r2SCAN with HSE06 band edges run on Sr2MgMoO6 (I4/m), Nb on Mo's site finished: zero phonon line (electron capture at charge 0) = 2.62 eV, relaxation energy (electron capture at charge 0) = 1.05 eV, mean phonon energy (electron capture at charge 0) = 50 meV, lower bound on the Huang Rhys factor (electron capture at charge 0) = 21.0, classical barrier to nonradiative capture (electron capture at charge 0) = 0.58 eV, emission peak if radiative (electron capture at charge 0) = 1.57 eV
r2SCAN with HSE06 band edges run on layered lithium niobite, Cl_O center finished: zero phonon line (hole capture at charge 0) = 1.52 eV, relaxation energy (hole capture at charge 0) = 0.26 eV, mean phonon energy (hole capture at charge 0) = 72 meV, lower bound on the Huang Rhys factor (hole capture at charge 0) = 3.6, classical barrier to nonradiative capture (hole capture at charge 0) = 1.54 eV, emission peak if radiative (hole capture at charge 0) = 1.26 eV